First-principles data

Crystal	Space group	System	Method	Result
trigonal K₃ScSb₂O₆	No. 164	at 300 kelvin	DFT (r2SCAN)	median v_g of heat-carrying phonons along the direction of lowest κ 1.8 km s⁻¹; median relaxation time of heat-carrying phonons along the lowest-κ direction 7.7 ps
orthorhombic ZrFeZn₂	No. 63	-	DFT (r2SCAN)	NN Zn–Zn separation 2.43 Å; distance between the nearest iron and zinc atoms 2.50 Å; distance between the nearest zirconium and iron atoms 2.78 Å
monoclinic KAgF₅	No. 12	-	DFT (r2SCAN)	ħω_p 2.83 eV; rms Fermi velocity ⟨v_F²⟩^(1/2) 7.82 ×10⁵ m/s; ρλ 47.9 ×10⁻¹⁶ Ω m²; lowest plasma frequency ω_p 0.07 eV; largest principal value of ω_p 4.89 eV; figure of merit ρλ along the optimal transport axis 16.0 ×10⁻¹⁶ Ω m²
monoclinic CoPdSb₄	No. 10	-	DFT (r2SCAN)	shear modulus μ 48.1 GPa; E-modulus 124 GPa; Poisson coefficient 0.29; density 8.21 g/cm3; bulk modulus B 99.2 GPa; universal anisotropy 2.2